Computed values

Calculations on SbS (space group No. 164) with HSE06 with spin–orbit coupling yield a carrier concentration n = p in the undoped material at 300 K of 1.2e+19 per cm³, a carrier concentration n = p in the undoped material at 600 K of 3.6e+19 per cm³ and a carrier concentration n = p in the undoped material at 900 K of 6.1e+19 per cm³.
Calculations on calcium silicon nitride (space group No. 122) with DFT (r2SCAN) yield a frequency of the most intense Raman mode of 534 cm^-1, an area percentage of the strongest Raman peak of 26, an absolute Raman scattering efficiency of the strongest line of 23 ×10⁻⁹ per cm per sr, a total Raman scattering efficiency of 88 ×10⁻⁹ per cm per sr and a mean ε_∞ of 4.64.
With DFT (r2SCAN), we obtain for titanium tin carbide MAX phase a formation energy from the elements of -0.8 eV per atom.
With r2SCAN+rVV10, we obtain for I-42d CuInS2(101) on I-42d AgGaS2(101) (remark: not checked against measurements) a valence-band offset (film minus the substrate) of 0.75 eV and a conduction-band offset (film minus the substrate) of -0.48 eV.